| formula | symmetry | method | result |
|---|---|---|---|
| AsLa2Sb | P4/mmm | DFT (PBEsol) | cell volume V 124.4 Å³; number of formula units Z 1; volume per atom 31.10 Å³ |
| delafossite AgInO2 | R-3m | PBE+D3(BJ) | cell volume V (hexagonal axes) 179.8 Å³; number of formula units Z 3 |
| O3PtZn | R3c | DFT (PBEsol) | cell volume V (hexagonal axes, Z = 6) 315.3 Å³; volume per atom 10.51 Å³ |
| Fe3Te4 | R-3 | r2SCAN meta-GGA | cell volume V (hexagonal axes, 42 atoms) 982.0 Å³ |